DFT results

* MgO3Ti (space group P4mm): PBEsol unit cell volume (Z = 1) 61.20 Å³